Simulation summary

At the r2SCAN+rVV10 shifted to the HSE06 gap level, RbAgZrSeS2 (P21/m, #11) shows a n (λ = 589 nm, E at 16° to a) of 2.61, a refractive index along the b axis at 589 nm of 3.03 and a principal index of refraction at λ = 589 nm with vibration direction 37° from c of 3.11.

At the r2SCAN+rVV10 level, P6/mmm TiB2(0001) on Pnma YFeO3(110) (remark: this method failed a lab check: work of separation) shows a work of separation of 3.77 J/m2.

According to r²SCAN, TaNi2Cu (I4/mmm) (on the lattice of HfNi2Cu) has an orientation-averaged ρλ product of 24.25 10⁻¹⁶ Ω m², a ρ_0λ within the basal plane of 25.03 10⁻¹⁶ Ω m² and a c-axis resistivity–mean free path product of 22.83 10⁻¹⁶ Ω m².

According to PBEsol, Pb2CdS2Se (Cm) (+3% biaxial strain in the (001) plane) has a lowest ω_opt(Γ) (< 0 if imaginary) of 32.98 1/cm.

At the PET-OMAD-S (machine-learned potential) level, K2ZnGeCl6 (R3) (+3% biaxial strain in the (10-10) plane) shows a lowest ω_opt(Γ) (< 0 if imaginary) of 30.22 1/cm.

At the r²SCAN level, Rb2PtF6 (P-3m1, #164) shows a shear modulus μ of 15.0 GPa, a Young modulus of 38.5 GPa, a Poisson ratio of 0.28, a D_calc of 5.45 g cm⁻³, a B of 29.1 GPa and a universal elastic anisotropy index of 0.27.

According to r2SCAN shifted to the HSE06 gap + SOC, HfRhBi (F-43m) has an absorption coefficient at 589 nm from direct transitions of 16 per μm and a η_max of an ideal 0.5 μm thick solar cell (direct transitions only) of 23.8 %.

According to r²SCAN, Co3Ni (P63/mmc, #194) has an abs. cross section per particle volume (small sphere in water, 400–700 nm) of 10 μm²/μm³ and an abs. cross section per particle volume (small sphere in water, 700–1350 nm) of 3.7 μm²/μm³.

According to r²SCAN, Sc2HfNbO (P4/mmm, #123) has a zz component of the O electric-field-gradient tensor in its principal axis system of 2.13 ×10²¹ V/m², an oxygen electric field gradient (EFG) asymmetry parameter of 0.00, an absolute value of eQV_zz/h at the oxygen nucleus of 1.32 MHz and a maximum oxygen nuclear quadrupole resonance (NQR) frequency of 0.396 MHz.

At the r2SCAN+U level, Ti2V(PO4)3 (R-3c, #167) shows a magnetization M of 0.1 μ_B/atom.

At the r²SCAN level, RuRh2Pd (R-3m, #166) shows a 4d orbital population per Ru atom (occupied states) of 7.1, an occupied Ru 4d band center relative to the Fermi level of -3.34 eV, a 4d orbital population per Rh atom (occupied states) of 8.1, an occupied Rh 4d band center relative to the Fermi level of -3.04 eV, a 4d orbital population per Pd atom (occupied states) of 9.2 and an occupied Pd 4d band center relative to the Fermi level of -3.02 eV.

At the PBEsol+DMFT level, the (001) facet of CrBr2 (P42/mnm, #136) (3.7 Å film) shows a largest long-lived d-shell local moment in the paramagnetic state of 4.002 μB and a max. d-shell μ_inst of 4.059 μB.

At the HSEsol level, schafarzikite (FeSb2O4) shows a formation enthalpy of -1.4 eV atom⁻¹.

At the HSE06 level, Mg2PbSe2Te (Cmc21) shows a calculated electronic band gap of 2.3 eV.

At the r²SCAN level, Pb3Y2Sn3S12 (Pmc21, #26) shows a calculated electronic band gap of 1.0 eV.

At the HSE06 level, a C substitutional on O paired with H in an interstitial position in low quartz (SiO2) shows a complex binding energy for C_O^{×} + H_i^{•} → (C_O-H_i)^{•} (positive if bound) of 1.00 eV, a complex binding energy for C_O′ + H_i^{•} → (C_O-H_i)^{×} (positive if bound) of 4.51 eV and a complex binding energy for C_O^{×} + H_i′ → (C_O-H_i)′ (positive if bound) of 4.50 eV.

At the r²SCAN level, Y2Pd2Cu15 (R-3m, #166) shows a PDOS(E_F) of yttrium 4d orbitals per eV per atom of Y of 0.62, a PDOS(E_F) of palladium 4d orbitals per eV per atom of Pd of 0.19 and a PDOS(E_F) of copper 3d orbitals per eV per atom of Cu of 0.10.

At the HSE06 level, RbMnP2O7 (P21/c, #14) shows a largest magnitude of the magnetisation integrated over one Mn-centred atomic sphere of 3.37 μB.

According to r²SCAN, CuNiO3 (Cmmm, #65) has a maximum local moment m_max of 0.66 μB, a spontaneous magnetization of 0.00 T and a magnitude of the spin polarisation of the Fermi-level density of states of 76 %.

According to r2SCAN+U+rVV10, KAg2VBr6 (P1, #1) has an average electron effective mass of 4.00 m0.

At the PBEsol level, Li2MgCdAs2 (P-4m2) shows a lowest ω_opt(Γ) (< 0 if imaginary) of 81.89 1/cm.

At the r²SCAN level, La2CuAl7 (P-4m2, #115) shows a maximum ρλ over the transport axes of 42.5 ×10⁻¹⁶ Ω m².

At the r²SCAN level, Y2Pt3AgAl4 (P-4m2, #115) shows a density of states at the Fermi energy of 0.57 per eV per atom.

At the r²SCAN level, ScHfPt4In2 (P-6m2, #187) shows a ħω_p of 4.50 eV, a r.m.s. Fermi speed of 5.10 ×10⁵ m/s, a resistivity–mean free path product (ρλ) of 13.4 ×10⁻¹⁶ Ω m², a minimum unscreened plasma frequency of 3.51 eV, a largest principal plasma frequency of 4.92 eV and a ρλ product along the best axis of 11.4 ×10⁻¹⁶ Ω m².